Au4 O7 V2 (#164) was studied in r2SCAN meta-GGA, where its unit cell volume (13 atoms) equals 176.8 Å³.
Within r2SCAN+rVV10, Ga4 Sb2 Sn1 Te1 (#121) is found to have a unit cell volume of 463.0 Å³ and a number of formula units Z of 2.
Within DFT (PBEsol), Al6 Co2 Cu1 Ni1 Ti2 (#25) is found to have a conventional cell volume of 159.3 Å³, a number of atoms in the cell of 12 and a volume per atom of 13.28 Å³.
In1 Sc1 Se4 Zn1 (#14) was studied in r2SCAN+rVV10, where its unit cell volume equals 721.8 Å³ and its number of formula units Z equals 4.